At the PET-OMat, by thermodynamic integration level, Co4Al (I4/m) shows a melting temperature from a universal interatomic potential of 1184 K, a latent heat of fusion (universal MLIP) of 57.5 kJ/mol and a solid-to-liquid volume change predicted by a foundation-model potential of 3.8 %.
At the r²SCAN+rVV10 level, Fe1 Nb1 S5 (P21/m, No. 11) shows a distance to the convex hull of 84 meV/atom, a cohesive energy (E_coh) of 4.59 eV per atom, a DOS at EF of 0.21 per eV per atom, an unrenormalized Sommerfeld coefficient γ0 of 3.43 mJ/(mol K²) and a theoretical density of 3.85 g cm⁻³.
At the r2SCAN meta-GGA level, Co4 Sc5 Sn1 (P4/mmm, No. 123) shows a distance to the convex hull of 50 meV/atom, a cohesive energy (E_coh) of 4.59 eV per atom, a DOS at EF of 0.31 per eV per atom, an unrenormalized Sommerfeld coefficient γ0 of 7.4 mJ/(mol K²), a theoretical density of 5.66 g cm⁻³ and a formation enthalpy with spin-orbit coupling of -0.364 eV per atom.
At the r2SCAN meta-GGA level, Ba7 Na3 Pd2 (Cmmm, No. 65) shows a distance to the convex hull of 21 meV/atom, a cohesive energy (E_coh) of 2.37 eV per atom, a DOS at EF of 0.74 per eV per atom, an unrenormalized Sommerfeld coefficient γ0 of 21.1 mJ/(mol K²) and a theoretical density of 3.34 g cm⁻³.
According to r2SCAN meta-GGA, TiRhPdGa (I-4m2) has a distance to the convex hull of 6 meV/atom, a cohesive energy (E_coh) of 5.08 eV per atom, a DOS at EF of 0.22 per eV per atom, an unrenormalized Sommerfeld coefficient γ0 of 2.12 mJ/(mol K²) and a theoretical density of 9.44 g cm⁻³.
At the r2SCAN meta-GGA level, La3NiPd (P21/m) shows a distance to the convex hull of 36 meV/atom, a cohesive energy (E_coh) of 4.54 eV per atom, a DOS at EF of 0.84 per eV per atom, an unrenormalized Sommerfeld coefficient γ0 of 9.85 mJ/(mol K²) and a theoretical density of 7.12 g cm⁻³.
According to r2SCAN meta-GGA, La5CO4 (I4/m) has a distance to the convex hull of 3 meV/atom, a cohesive energy (E_coh) of 6.40 eV per atom, a DOS at EF of 0.36 per eV per atom, an unrenormalized Sommerfeld coefficient γ0 of 8.4 mJ/(mol K²) and a theoretical density of 7.17 g cm⁻³.
At the PBEsol+DMFT level, Ni2 Pt1 S3 Te3 (R3, No. 146) shows a Sommerfeld coefficient γ of 9.135 mJ/(mol K²).
According to r2SCAN meta-GGA, B3 Mo1 V1 (Cmcm, No. 63) has a distance to the convex hull of 16 meV/atom, a cohesive energy (E_coh) of 6.43 eV per atom, a DOS at EF of 0.38 per eV per atom, an unrenormalized Sommerfeld coefficient γ0 of 4.50 mJ/(mol K²) and a theoretical density of 6.76 g cm⁻³.
According to r2SCAN meta-GGA, Ba2Mg(BO3)2 (R-3m) has a CV at 50 K of 36 J/(mol K), a CV at 100 K of 90 J/(mol K), a CV at 200 K of 154 J/(mol K), a CV at 298 K of 188 J/(mol K), a CV at 600 K of 239 J/(mol K) and a CV at 1000 K of 260 J/(mol K).
At the r2SCAN meta-GGA level, K1 Pd1 Pu2 S4 (Cmcm, No. 63) shows a distance to the convex hull of 34 meV/atom, a cohesive energy (E_coh) of 4.62 eV per atom, a DOS at EF of 0.60 per eV per atom, an unrenormalized Sommerfeld coefficient γ0 of 11.28 mJ/(mol K²), a theoretical density of 6.60 g cm⁻³ and a formation enthalpy with spin-orbit coupling of -1.695 eV per atom.
At the r2SCAN meta-GGA level, Ce3 N6 Re2 (I4/mmm, No. 139) shows a distance to the convex hull of 53 meV/atom, a cohesive energy (E_coh) of 6.22 eV per atom, a DOS at EF of 1.00 per eV per atom, an unrenormalized Sommerfeld coefficient γ0 of 25.9 mJ/(mol K²), a theoretical density of 9.95 g cm⁻³ and a formation enthalpy with spin-orbit coupling of -1.148 eV per atom.
At the r²SCAN+rVV10 level, Ba2 Se4 Ti1 (I4/mmm, No. 139) shows a distance to the convex hull of 44 meV/atom, a cohesive energy (E_coh) of 4.81 eV per atom, a DOS at EF of 0.06 per eV per atom, an unrenormalized Sommerfeld coefficient γ0 of 0.98 mJ/(mol K²) and a theoretical density of 5.29 g cm⁻³.
According to r²SCAN+rVV10, C10H20CaN2O8S2 (P-1, No. 2) has a CV at 50 K of 95 J/(mol K), a CV at 100 K of 194 J/(mol K), a CV at 200 K of 314 J/(mol K), a CV at 298 K of 413 J/(mol K), a CV at 600 K of 658 J/(mol K) and a CV at 1000 K of 830 J/(mol K).
At the PBEsol+DMFT level, Au1 Cu1 N1 Ni2 (P4/mmm, No. 123) shows a Sommerfeld coefficient γ of 12.525 mJ/(mol K²).
According to r2SCAN meta-GGA, Ag1 In1 Mg2 (P4/mmm, No. 123) has a distance to the convex hull of 16 meV/atom, a cohesive energy (E_coh) of 2.33 eV per atom, a DOS at EF of 0.31 per eV per atom, an unrenormalized Sommerfeld coefficient γ0 of 2.88 mJ/(mol K²) and a theoretical density of 5.54 g cm⁻³.
According to r2SCAN meta-GGA, Bi1 O4 Pd2 (I41/a, No. 88) has a distance to the convex hull of 0.0 meV/atom, a cohesive energy (E_coh) of 3.98 eV per atom, a DOS at EF of 0.56 per eV per atom, an unrenormalized Sommerfeld coefficient γ0 of 9.17 mJ/(mol K²), a theoretical density of 9.27 g cm⁻³ and a formation enthalpy with spin-orbit coupling of -0.793 eV per atom.
According to r²SCAN+rVV10, amorphous germanium-silicon-selenium-sulfur (23 at.% Ge, 29 at.% Si, 24 at.% Se and 24 at.% S) (remark: a learned potential made the glass) has a vibrational entropy at 300 K of 3.68 k_B per atom and a ZPE of 43.2 meV/atom.
According to r2SCAN meta-GGA, Au1 Ga1 La4 O1 (Cmcm, No. 63) has a distance to the convex hull of 49 meV/atom, a cohesive energy (E_coh) of 4.85 eV per atom, a DOS at EF of 0.26 per eV per atom, an unrenormalized Sommerfeld coefficient γ0 of 4.34 mJ/(mol K²), a theoretical density of 7.26 g cm⁻³ and a formation enthalpy with spin-orbit coupling of -1.315 eV per atom.
At the r2SCAN meta-GGA level, Pd1 Sc2 Zn6 (C2/m, No. 12) shows a distance to the convex hull of 57 meV/atom, a cohesive energy (E_coh) of 2.71 eV per atom, a DOS at EF of 0.44 per eV per atom, an unrenormalized Sommerfeld coefficient γ0 of 9.36 mJ/(mol K²) and a theoretical density of 6.72 g cm⁻³.
According to r2SCAN meta-GGA, Ca1 Co3 P2 (C2/m, No. 12) has a distance to the convex hull of 47 meV/atom, a cohesive energy (E_coh) of 4.51 eV per atom, a DOS at EF of 0.46 per eV per atom, an unrenormalized Sommerfeld coefficient γ0 of 6.42 mJ/(mol K²) and a theoretical density of 5.87 g cm⁻³.
At the r2SCAN meta-GGA level, NdCoSi3 (I4mm) shows a distance to the convex hull of 0.0 meV/atom, a DOS at EF of 0.34 per eV per atom, an unrenormalized Sommerfeld coefficient γ0 of 4.00 mJ/(mol K²) and a theoretical density of 5.88 g cm⁻³.
At the r2SCAN meta-GGA level, Ba1 In3 Zn1 (I-4m2, No. 119) shows a distance to the convex hull of 41 meV/atom, a cohesive energy (E_coh) of 2.58 eV per atom, a DOS at EF of 0.35 per eV per atom, an unrenormalized Sommerfeld coefficient γ0 of 4.15 mJ/(mol K²) and a theoretical density of 6.49 g cm⁻³.
According to PBEsol+DMFT, Au1 Ni2 Sn2 (P3m1, No. 156) (at 12 GPa) has a Sommerfeld coefficient γ of 4.920 mJ/(mol K²).